Simulation summary

crystal & space group & theory & result \\
\hline
Tl$_5$GaCl$_8$ & F$\bar{4}$3m & r2SCAN+rVV10 & nearest neighbours (Ga–Cl) 2.18 Å; nearest neighbours (Tl–Cl) 2.97 Å \\
IrGe & Pnma & r²SCAN & nearest neighbours (Ir–Ge) 2.48 Å \\